DFT results

According to HSE06+D3, CdCl2-type cobalt dichloride in R-3m, No. 166 (remark: D3 may have made this false; of the electrons alone, at long wavelengths) has a refractive index of 1.86 and a double refraction of 0.193. Experimentally, it has a refractive index of 1.51 (at 630 nm). According to DFT-PBE, C in Fd-3m (remark: of the electrons alone, at long wavelengths) has a refractive index of 2.42 and a double refraction of 0.000. Experimentally, it has a refractive index of 2.42 (diamond, at 514.5 nm). Experimentally, C (graphite, P63/mmc) has a size of the birefringence of 0.5 (single crystal). According to r2SCANh, Bi2Mo3O12 in P21/c (remark: of the electrons alone, at long wavelengths) has a refractive index of 2.18 and a double refraction of 0.137. At the HSE06, of the electrons alone, at long wavelengths level, Cs2Mg2(SO4)3 in P213, No. 198 shows a refractive index of 1.573 and a double refraction of 0.000.